First-principles data

| Crystal | Symmetry | Method | Remark | Result |
|---|---|---|---|---|
| LaYCo | Immm | hybrid DFT (HSE06) | - | cell volume V 313.8 Å³; number of atoms in the cell 12 |
| TaWNb2Si4Sb4 | I4mm | DFT-PBEsol | - | cell volume V (24 atoms) 424.4 Å³ |
| Ca<sub>3</sub>Fe<sub>2</sub>O<sub>5</sub> | Immm, orthorhombic | DFT-PBEsol | doubtful | cell volume V (20 atoms) 233.2 Å³ |
| La<sub>2</sub>LuScO<sub>6</sub> | P3m1, trigonal | DFT-PBEsol | - | cell volume V 138.2 Å³; number of atoms in the cell 10; volume per atom 13.82 Å³ |
| Pt<sub>4</sub>CoCuAl<sub>6</sub> | I4/mmm, tetragonal | DFT (r2SCAN) | - | cell volume V 327.6 Å³; number of atoms in the cell 24 |
| KAgZrTe3 | P21/m | DFT (r2SCAN) | - | cell volume V (Z = 2) 379.8 Å³ |
| Ca<sub>2</sub>SnS<sub>4</sub> | I-4, tetragonal | r2SCAN+rVV10 | - | cell volume V 421.8 Å³; number of atoms in the cell 14; volume per atom 30.13 Å³ |
| Ni<sub>6</sub>AuZn<sub>5</sub> | P2/m, monoclinic | DFT (r2SCAN) | - | cell volume V 144.1 Å³; number of formula units Z 1 |
| Zr<sub>2</sub>Zn<sub>3</sub>Al | Pmm2, orthorhombic | DFT (r2SCAN) | - | cell volume V (6 atoms) 103.3 Å³ |
| KIrS2 | R-3m | MS-B86bl | - | cell volume V (hexagonal axes, 12 atoms) 290.0 Å³ |
| B2 PdZn | - | PET-MAD-S 1.6 (machine-learned potential) | - | cell volume V (2 atoms) 27.88 Å³; volume per atom 13.94 Å³ |
| theta-Al2O3 | C2/m | DFT-PBEsol | - | cell volume V (Z = 4) 188.6 Å³; volume per atom 9.431 Å³ |
| GePb<sub>3</sub>SiC<sub>4</sub>Sn | P1, triclinic | PET-OMAD-S (machine-learned potential) | - | cell volume V 178.4 Å³; number of formula units Z 1 |
| Ta<sub>4</sub>Nb<sub>3</sub> | P6/mmm, hexagonal | HSE12 | - | cell volume V (Z = 1) 128.7 Å³; volume per atom 18.38 Å³ |
| NiCuAl | Imm2, orthorhombic | DFT-PBEsol | - | cell volume V 70.21 Å³; number of atoms in the cell 6 |
| SrMg<sub>3</sub>Cu | P2<sub>1</sub>/m, monoclinic | DFT-PBEsol | - | cell volume V (10 atoms) 241.2 Å³; volume per atom 24.12 Å³ |
| LiBi<sub>2</sub>NbO<sub>6</sub> | P2<sub>1</sub>/c, monoclinic | SevenNet-0 (machine-learned potential) | - | cell volume V 264.6 Å³; number of formula units Z 2 |
| Zn<sub>2</sub>Ti<sub>3</sub>O<sub>8</sub> | P4<sub>3</sub>32, cubic | DFT (r2SCAN) | - | cell volume V 587.6 Å³; number of atoms in the cell 52 |
| FeP<sub>4</sub>O<sub>11</sub> | P2<sub>1</sub>/c, monoclinic | r2SCAN+U | - | cell volume V 862.1 Å³; number of atoms in the cell 64 |
| La<sub>2</sub>PtPdP<sub>2</sub> | P-6m2, hexagonal | DFT (r2SCAN) | - | cell volume V (Z = 1) 127.1 Å³ |
| NaCl-type GaN | - | DFT (r2SCAN) | - | cell volume V 74.99 Å³; number of atoms in the cell 8 |
| Ca<sub>3</sub>Ga | Pnma, orthorhombic | DFT (r2SCAN) | - | cell volume V 534.7 Å³; number of formula units Z 4 |
| Rb<sub>2</sub>BaSn<sub>6</sub> | P-31m, trigonal | DFT (r2SCAN) | - | cell volume V 337.5 Å³; number of formula units Z 1 |
| AuGaSTe | P3m1, trigonal | r2SCAN+D3(BJ) | - | cell volume V 203.9 Å³; number of atoms in the cell 8; volume per atom 25.49 Å³ |
| SrCaLa<sub>2</sub>Pt<sub>8</sub> | C2/m, monoclinic | SG4 | - | cell volume V 531.0 Å³; number of formula units Z 2; volume per atom 22.13 Å³ |
| CuInSnS<sub>4</sub> | Imma, orthorhombic | r2SCAN+rVV10 | - | cell volume V (Z = 4) 575.1 Å³; volume per atom 20.54 Å³ |
| LaHfNO<sub>2</sub> | Pmma, orthorhombic | MACE-MPA-0 (machine-learned potential) | - | cell volume V 141.1 Å³; number of atoms in the cell 10 |
| VCl3 | R-3 | rev-vdW-DF2 | - | cell volume V (hexagonal axes) 524.1 Å³; number of formula units Z 6; volume per atom 21.84 Å³ |
| Ag<sub>2</sub>Cu<sub>4</sub>O<sub>4</sub>(SeO<sub>3</sub>) | P-1, triclinic | r2SCAN+rVV10 | - | cell volume V 686.6 Å³; number of formula units Z 4 |
| Rh<sub>3</sub>Pt<sub>6</sub>ZnCd<sub>2</sub> | C2/m, monoclinic | DFT (r2SCAN) | - | cell volume V 364.4 Å³; number of atoms in the cell 24; volume per atom 15.18 Å³ |
| SrMn2Sb2 | P-3m1 | PET-OMat-S (machine-learned potential) | not the ground state; doubtful: it relaxed to a cell whose proportions differ from the given one's by over 8% | cell volume V 144.5 Å³; number of formula units Z 1; volume per atom 28.90 Å³ |
| K<sub>4</sub>Ag<sub>2</sub>SbBi | Amm2, orthorhombic | DFT-PBEsol | - | cell volume V (Z = 2) 539.6 Å³; volume per atom 33.73 Å³ |